First-principles data

We ran DFT-r2SCAN on strontium palladium zinc silicide (Sr2PdZn4Si3) (space group P-4m2, #115) and found that its reflectivity at 450 nm is 56 %, its reflectivity at 550 nm is 49 %, its reflectivity at 633 nm is 47 % and its reflectivity at 650 nm is 45 %.
We ran r2SCAN+rVV10 on K2Tl2Te2Se (space group C2/m, #12) and found that its reflectivity at 450 nm is 25 %, its reflectivity at 550 nm is 37 %, its reflectivity at 633 nm is 49 % and its reflectivity at 650 nm is 49 %.
When Ca3AgGe3 (space group C2/m) is calculated with DFT-r2SCAN, the reflectivity at 450 nm is 49 %, the reflectivity at 550 nm is 43 %, the reflectivity at 633 nm is 41 % and the reflectivity at 650 nm is 40 %.
When LaZrSe3 (space group Cmcm) is calculated with r2SCAN+rVV10, the reflectivity at 450 nm is 35 %, the reflectivity at 550 nm is 26 %, the reflectivity at 633 nm is 21 % and the reflectivity at 650 nm is 21 %.